| formula | symmetry | case | method | remark | result |
|---|---|---|---|---|---|
| V$_{3}$C$_{2}$N | Immm | - | HSE06 hybrid DFT | without LO-TO splitting | maximum zone-center phonon frequency (no LO-TO splitting) 713 cm^-1 |
| Zr$_{3}$NiIr$_{2}$ZnGa$_{2}$ | Amm2 | - | r2SCAN meta-GGA | - | computed SOC-corrected band gap 0.00 eV |
| t-hafnium dioxide(101) | - | 14.6-Å-thick slab | DFT-LDA | - | valence band maximum below the vacuum level 7.1 eV |
| BaTcO4 | I41/a | - | r2SCAN meta-GGA | - | E_above_hull 0.0 meV atom⁻¹; cohesive energy per atom 5.53 eV atom⁻¹; density ρ 4.93 g/cm³ |